Simulation summary

glassy GeSbSe (atomic ratio Ge:Sb:Se = 23:18:59) was studied in r2SCAN+rVV10 (remark: a learned potential made the glass), where its density ρ equals 4.80 g/cm3.
OsNbO₄ (P2₁) was studied in DFT (r2SCAN), where its density ρ equals 8.61 g/cm3, its decomposition energy (negative if stable) equals 62 meV atom⁻¹, its E_coh per atom equals 6.34 eV per atom and its N(EF) equals 0.09 per eV per atom.